DFT results

At the PBEsol+DMFT level, neutral V$_{\mathrm{Si}}$ (site 1 of 3) in AlRh$_3$Ca$_2$Si$_4$ in P$\bar{4}$m2 (30 atoms per supercell) shows a maximum PM-phase persistent d-shell moment of 0.065 Bohr magnetons and a highest instantaneous on-site magnetic moment of the d electrons of 1.163 Bohr magnetons.
According to DFT-r2SCAN, NiCePH$_2$ in P6$_3$/mmc has a Ni–H nearest-neighbor distance of 1.57 Å, a Ni–P nearest-neighbor distance of 2.32 Å and a Ce–H nearest-neighbor distance of 2.38 Å.
At the DFT-r2SCAN level, BiCsBrF$_3$ in C2/m shows a formation energy per atom of -2.40 eV atom⁻¹.
According to DFT-r2SCAN, TaVGa in Imma has a shear modulus of 111 GPa, a Young modulus of 276 GPa, a Poisson's ratio of 0.24, a theoretical density of 11 g/cm^3, a bulk modulus (K) of 177 GPa and a universal elastic anisotropy (A$_U$) of 0.23.
According to DFT-r2SCAN, GaBeCuSe$_3$ in Cc has a calculated lowest direct bandgap of 1.05 eV.
According to DFT-r2SCAN, Pt$_2$Zr$_3$Hf in P4mm has an average volume per atom of 19.8 A^3/atom.
According to DFT-HSE06, MgAgAsO$_4$ in I$\bar{4}$ has a calculated bandgap energy of 3.52 eV.
According to DFT-r2SCAN, Nb$_2$Se$_5$ in C2/m (remark: doubtful: it relaxed to a cell whose proportions differ from the given one's by over 8%) has a minimum optical phonon frequency ω$_{min}$ at the Γ point (imaginary modes negative) of 17.83 cm-1.
According to PET-MAD-S 1.6 (machine-learned potential), zinc-blende beryllium monosulfide has a G$_{VRH}$ of 66.92 GPa, a VRH-averaged elastic modulus E of 162.7 GPa, an elastic tensor component C$_{11}$ of 156.1 GPa, an elastic tensor component C$_{12}$ of 65.00 GPa, an elastic tensor component C$_{44}$ of 86.62 GPa and a Poisson's ratio (Voigt–Reuss–Hill average) of 0.216.
According to DFT-r2SCAN, CuCaRbH$_4$ in P2$_1$/m has a r2SCAN E$_g$ w/o SOC of 2.87 eV.
According to DFT-r2SCAN, IrMg$_2$H$_7$ in R$\bar{3}$m has an incompressibility of 48 GPa.
At the DFT-r2SCAN level, CrPrGe$_3$ in P6$_3$/mmc shows a shear modulus of 53 GPa and a Young modulus of 130 GPa.